| Compound | Symmetry | Case | Theory | Remark | Result |
|---|---|---|---|---|---|
| AlCdAgTe3 | No. 8 | - | r2SCAN+rVV10 | - | highest phonon frequency 346 cm-1; highest longitudinal phonon frequency at gamma 346 cm-1; mean phonon frequency 129 cm-1; Debye temperature of the mean phonon frequency 247 K; widest phonon gap 78 cm-1; zero point energy 23.9 meV/atom |
| InCmCl6 | C2 | - | r2SCAN+rVV10 shifted to the HSE06 gap | - | onset of direct absorption at 1 per μm 4.87 eV; calculated onset above band gap 0.24 eV; onset of direct absorption at 10 per μm 5.33 eV; direct absorption at 589 nm 0.00 per μm; efficiency of an ideal solar cell 0.5 μm thick by direct absorption 0.0 % |
| CuSm2CsSe4 | No. 63 | - | r2SCAN+rVV10 | 4f levels left out | energy above hull 0.0 meV/atom; density 6.06 g/cm³ |
| Lu2Ru2O7 | Fd-3m | Mo substituting for Ru, 1 in 8 | HSEsol | - | net spin moment of the cell 14 μB; largest spin moment on one atom 1.395 μB |
| SrHf4S8 | R-3m | - | DFT (r2SCAN) | - | field gradient Vzz (Sr) -3.92 ×10²¹ V/m²; field gradient's asymmetry (Sr) 0.00; quadrupole coupling size (Sr) 28.9 MHz; highest NQR line (Sr) 4.82 MHz |
| V4CrAl | C2/m | - | DFT (r2SCAN) | - | elastic constant (C44) 90.6 GPa; elastic constant (C55) 71.0 GPa; elastic constant (C66) 59.9 GPa; elastic constant (C15) -8.6 GPa; elastic constant (C25) 0.5 GPa; elastic constant (C35) -18.4 GPa |
| TiZr2ScN4 | No. 10 | - | DFT (r2SCAN) | - | permittivity at 633 nm (ε1) -7.6; permittivity at 633 nm (ε2) 2.2 |
| Bi3In3Sr | No. 11 | - | r2SCAN+rVV10 | - | plasma frequency 3.61 eV; rms Fermi velocity 6.13 ×10⁵ m/s; resistivity times mean free path 24.9 ×10⁻¹⁶ Ω m²; lowest plasma frequency 2.14 eV; highest plasma frequency 4.36 eV; resistivity times mean free path along best axis 17.5 ×10⁻¹⁶ Ω m² |
| HfAg2F6 | No. 189 | substitutional O impurity at the F site (O_F), site 3f at 0.23 0 0, in the growth that favours it most | r2SCAN with HSE06 band edges | further charges may be stable | formation energy with Fermi level at valence band top (charge -1) 3.71 eV |
| wadeite-type SnK2Si3O9 | - | - | DFT (r2SCAN) | - | energy above hull 0.0 meV/atom; cohesive energy 5.65 eV/atom; density 3.43 g/cm³; formation energy with spin-orbit coupling -2.681 eV/atom |
| K2Pd(SO4)2 | P-1 | - | DFT (r2SCAN) | - | highest phonon frequency 1275 cm-1; highest longitudinal phonon frequency at gamma 1273 cm-1; mean phonon frequency 448 cm-1; Debye temperature of the mean phonon frequency 860 K; widest phonon gap 231 cm-1; zero point energy 83.3 meV/atom |
| NaSc3S4 | R-3m | - | r2SCAN+rVV10 | - | contrast of the reflectance between polarisations at 633 nm 31 points |
| Ge1.889Si1.111N4 | P63/m | random alloy | DFT (r2SCAN) | - | mixing energy 6.4 meV/atom; interaction parameter 0.064 eV per shared site; density 4.60 g/cm³; volume above Vegard's law -0.2 % |
| FeBaN2 | No. 64 | - | r2SCAN shifted to the HSE06 gap | - | calculated onset above band gap 0.30 eV; onset of direct absorption at 10 per μm 1.77 eV; direct absorption at 589 nm 36 per μm; efficiency of an ideal solar cell 0.5 μm thick by direct absorption 22.0 % |
| ordered ScSe0.5S0.5 | No. 166 | (10-14) surface | DFT (r2SCAN) | - | surface energy 0.60 J/m² |
| RbNbO9S2 | No. 62 | - | DFT (r2SCAN) | - | electron mass (along b) 0.60 m_e |